formula; symmetry; theory; result
GdPdCd intermetallic; P-62m; r²SCAN; "elastic constant (C11) 121 GPa; elastic constant (C12) 72.2 GPa; elastic constant (C13) 75.5 GPa; elastic constant (C33) 99.8 GPa; elastic constant (C44) 38.2 GPa"
BaSb2F12; P-1; r2SCAN+rVV10; "elastic constant (C11) 55.5 GPa; elastic constant (C12) 15.2 GPa; elastic constant (C13) 15.4 GPa; elastic constant (C22) 53.4 GPa; elastic constant (C23) 17.8 GPa; elastic constant (C33) 45.3 GPa"